| Formula | Symmetry | System | Functional | Remark | Result |
|---|---|---|---|---|---|
| AgCdInS3 | #8 | mobile electrons | HSE06 with spin–orbit coupling | - | S at carrier concentration 1e+18 cm⁻³ and T = 900 K -413 uV/K; S at carrier concentration 1e+19 cm⁻³ and T = 900 K -223 uV/K; S at carrier concentration 1e+20 cm⁻³ and T = 900 K -81 uV/K |
| Al4GeO8 | C2/m | Ge vacancy | r²SCAN with HSE06 band edges | further charges may be stable | zero-phonon line for electron capture in charge state -1 3.66 eV; relaxation energy E_rel (electron capture, initial charge -1) 0.64 eV; mean energy of the phonons coupled to electron capture by a center of charge -1 80 meV; HR factor S, lower limit (e⁻ capture, charge state -1) 8.0; classical energy barrier to non-radiative electron capture by the defect in charge state -1 3.59 eV; peak emission energy Eem for electron capture at charge -1 (if radiative) 3.03 eV |
| PdPtZn4 | #12 | - | DFT-r2SCAN | - | stiffness coefficient c46 0.3 GPa |
| Ca4MgAg3 | #123 | - | DFT-r2SCAN | - | partial DOS of Ca 3d states at EF per eV and Ca atom 0.92; partial DOS of Ag 4d states at EF per eV and Ag atom 0.034 |